First-principles data

Within DFT (r2SCAN), Co₂Rh [C2/m] is found to have a states at the Fermi level of 0.78 per eV per atom.